Simulation summary

DFT-PBE run on zinc manganese iron fluoride (ZnMn₂FeF₈) (Immm, #71) finished: magnetic moment = 6.0 μB per formula unit
rev-vdW-DF2 run on Ga₈SbBr₈Cl₇ (C2, #5) finished: magnetic moment = 0.00 μB per formula unit
r2SCAN+U run on barium iron titanium oxide (Ba₄FeTi₂O₁₀) (Cmce, #64) finished: magnetic moment = 2.00 μB per formula unit
DFT (LDA) run on chromium vanadium telluride (CrVTe₄) (P2/m, #10) finished: magnetic moment = 3.49 μB per formula unit
DFT-HSE06 run on ZnMg₂TeO₆ (R3, #146) finished: magnetic moment = 0.00 μB per formula unit
r2SCAN+U run on BaFeH2P3O11 (P1) finished: magnetic moment = 0.00 μB per formula unit
DFT-r2SCAN run on chromium silicide (Cr₄Si₃) (P2/m, #10) (remark: the magnetic order is undecided) finished: magnetic moment = 0.00 μB per formula unit
mBEEF run on Hf-Mn-Ni-Ir compound Hf₆Mn₃NiIr₂ (Immm, #71) (remark: another spin order may be lower) finished: magnetic moment = 1.51 μB per formula unit
DFT-r2SCAN run on BeGeO₃ (P6₃cm, #185) finished: magnetic moment = 0.00 μB per formula unit
DFT-r2SCAN run on scandium nickel copper silicide (Sc₃NiCuSi) (Cmc2₁, #36) finished: magnetic moment = 0.00 μB per formula unit
DFT-r2SCAN run on Mg₂TeS (I4̄2d, #122) finished: magnetic moment = 0.00 μB per formula unit
r2SCAN+rVV10 run on NaCl-type terbium bismuthide (remark: 4f moments left out) finished: magnetic moment = 0.00 μB per formula unit
DFT-PBEsol run on uranium cobalt phosphide (UCoP₂) (P4/nmm, #129) finished: magnetic moment = 1.58 μB per formula unit
DFT-r2SCAN run on Sn₄In₈Zn₃TcP₁₆ (P4̄m2, #115) finished: magnetic moment = 0.00 μB per formula unit
DFT-r2SCAN run on NiPt6Al2 (Fmmm) finished: magnetic moment = 0.00 μB per formula unit
r2SCAN+U run on zinc vanadium fluoride (ZnVF₆) (C2/m, #12) finished: magnetic moment = 1.00 μB per formula unit
r2SCAN+rVV10 run on lithium scandium sulfide (LiScS₂) (P3̄m1, #164) finished: magnetic moment = 0.00 μB per formula unit
DFT-r2SCAN run on CuSr₄Li₇Si₄O₁₆ (P2, #3) finished: magnetic moment = 0.00 μB per formula unit
DFT-r2SCAN run on Nb₃HC₂O (P3̄m1, #164) finished: magnetic moment = 0.00 μB per formula unit
r2SCAN+rVV10 run on Sc-Ti-Co compound ScTi₂Co₃ (P4/mmm, #123) finished: magnetic moment = 2.06 μB per formula unit
DFT-r2SCAN run on MgHgGe2P4 (I-4) finished: magnetic moment = 0.00 μB per formula unit
r2SCAN-L run on SRO (I4/mcm, #140) finished: magnetic moment = 2.00 μB per formula unit
DFT-PBEsol run on calcium cobalt chloride (CaCoCl₅) (C2/c, #15) (remark: another spin order may be lower) finished: magnetic moment = 0.74 μB per formula unit
DFT-r2SCAN run on strontium indium tantalum oxide (Sr₂InTaO₆) (R3, #146) finished: magnetic moment = 0.00 μB per formula unit
r2SCAN+rVV10 run on CoSbSe (P2₁3, #198) finished: magnetic moment = 0.00 μB per formula unit
DFT-r2SCAN run on AlGaTbNdO₆ (P1̄, #2) (remark: 4f moments left out) finished: magnetic moment = 0.00 μB per formula unit
DFT (LDA) run on NiMnBaSbAs (C222₁, #20) (remark: another spin order may be lower) finished: magnetic moment = 3.03 μB per formula unit
r2SCAN+U run on lithium palladium molybdenum fluoride (LiPdMoF₆) (P4₂nm, #102) finished: magnetic moment = 1.00 μB per formula unit
DFT-r2SCAN run on Sc-Zr-Co compound Sc₂Zr₂Co₃ (I2₁3, #199) finished: magnetic moment = 0.00 μB per formula unit
r2SCAN+U run on gallium niobate (I4₁md, #109) finished: magnetic moment = 0.00 μB per formula unit
r2SCAN+rVV10 run on GaAgSiTe₄ (I4̄, #82) finished: magnetic moment = 0.00 μB per formula unit
r2SCAN+U run on titanium vanadium oxide (TiV₂O₇) (R3̄, #148) finished: magnetic moment = 0.00 μB per formula unit